DFT results

With derived from HSE06 and from an estimate of the branch point (r²SCAN+rVV10), we obtain for BaCdS2 (Pnma) a shifted charge neutrality level (CNL) above the VBM of 1.620 eV.